Simulation summary

AgBiPtTe3 in Pnma by r²SCAN+rVV10 → volume of the unit cell (24 atoms) 653.3 Å³
YSbI6 in R3 by PET-MAD-S 1.6+D3(BJ) (machine-learned potential) → cell volume (hexagonal axes) 1002 Å³, number of formula units Z 3, volume per atom 41.75 Å³
ReI3 in C2/m by r²SCAN+rVV10 → cell volume (48 atoms) 1792 Å³, volume per atom 37.33 Å³
Y2AlBN4 in Pm by PET-OMat-S (machine-learned potential) → volume of the conventional unit cell (Z = 1) 92.54 Å³
Cd4BeS5 in I-4 by r2SCAN meta-GGA → conventional cell volume (20 atoms) 453.0 Å³
Al2O3 in R3m by WC → conventional cell volume (hexagonal axes, 15 atoms) 137.4 Å³
GaP by MACE-MPA-0+D3(BJ) (machine-learned potential) → unit-cell volume 161.7 Å³, number of formula units Z 4, volume per atom 20.22 Å³
LaSF in P-6m2 by GGA-PBEsol → unit cell volume 57.69 Å³, number of atoms in the cell 3
CoNiSi in P6_3/mmc by MACE-MPA-0 (machine-learned potential) → unit cell volume 64.93 Å³, number of atoms in the cell 6, volume per atom 10.82 Å³
Ba2CePaSb4 in P2/m by r²SCAN+rVV10 → unit-cell volume (8 atoms) 293.8 Å³
SrGa2P2 in P2/m by r2SCAN meta-GGA → cell volume 447.4 Å³, number of atoms in the cell 20
Hf4RuCu in P4/mmm by r2SCAN meta-GGA → cell volume V (6 atoms) 111.3 Å³, volume per atom 18.55 Å³